First-principles data

[r²SCAN+rVV10] CdIn2SnAs4 (I-42m, No. 121): phonon entropy Sph(50 K) = 52.0 J/(mol K), phonon entropy Sph(100 K) = 125.6 J/(mol K), phonon entropy Sph(200 K) = 237.6 J/(mol K), phonon entropy Sph(298 K) = 311.2 J/(mol K), phonon entropy Sph(600 K) = 447.2 J/(mol K), phonon entropy Sph(1000 K) = 548.0 J/(mol K)
[r²SCAN+rVV10] non-crystalline Ge–As–Se (15 at.% Ge, 34 at.% As and 51 at.% Se) (remark: a learned potential made the glass): phonon contribution to the entropy at 300 K = 4.81 k_B per atom, zero-point energy = 27.8 meV atom⁻¹